Computed values

Compound; Space group; Method; Result
orthorhombic ZrFeAl; No. 74; r2SCAN; "V_zz(Zr) 1.63 ×10²¹ V/m²; quadrupole asymmetry parameter for zirconium 0.98; size of the Zr NMR quadrupolar coupling C_Q 6.95 MHz; highest-frequency Zr NQR line 1.84 MHz; V_zz(Fe) -2.19 ×10²¹ V/m²; quadrupole asymmetry parameter for iron 0.11"
tetragonal Na2VPN4; No. 82; r2SCAN; "V_zz(V) -1.07 ×10²¹ V/m²; quadrupole asymmetry parameter for vanadium 0.00; size of the V NMR quadrupolar coupling C_Q 1.34 MHz; highest-frequency V NQR line 0.288 MHz; V_zz(P) 0.012 ×10²¹ V/m²; quadrupole asymmetry parameter for phosphorus 0.00"
orthorhombic Ba2AgSe3; No. 63; r²SCAN+rVV10; "V_zz(Ag) -2.79 ×10²¹ V/m²; quadrupole asymmetry parameter for silver 0.24"
cubic NbCo4Ag; No. 216; r2SCAN; "V_zz(Nb) 0.00 ×10²¹ V/m²; V_zz(Co) -4.22 ×10²¹ V/m²; quadrupole asymmetry parameter for cobalt 0.00; size of the Co NMR quadrupolar coupling C_Q 42.9 MHz; highest-frequency Co NQR line 9.18 MHz; V_zz(Ag) 0.00 ×10²¹ V/m²"